Q: What does a learned potential, at 300 K with vibrations, on a structure that the potential relaxed and DFT didn't give for Al2TeO6 (P42/mnm)?
A: The finite-temperature volume V at room temperature (MLIP, vibrations included) is 9.56 Å^3/atom.